* SrCaO4 (#5): DFT (PBEsol) volume of the conventional unit cell 163.1 Å³, number of formula units Z 2
* Al2Ga2SnAs2Se (#5): TM volume of the conventional unit cell (16 atoms) 391.6 Å³, volume per atom 24.48 Å³
* SnGe5Pb2 (#35): r2SCAN meta-GGA volume of the conventional unit cell 459.4 Å³, number of formula units Z 2, volume per atom 28.72 Å³
* BaGeS3 (#14): r2SCAN+rVV10 volume of the conventional unit cell 1060 Å³, number of formula units Z 8
* AgTiTe2 (P-3m1): r2SCAN meta-GGA volume of the conventional unit cell (4 atoms) 99.44 Å³, volume per atom 24.86 Å³
* TaPdSi (Pnma): r2SCAN meta-GGA volume of the conventional unit cell 179.0 Å³, number of atoms in the cell 12
* Fr2PdO2 (#71): r2SCAN meta-GGA volume of the conventional unit cell (10 atoms) 217.5 Å³
* L12 PdPt3: r2SCAN meta-GGA volume of the conventional unit cell 60.72 Å³, number of atoms in the cell 4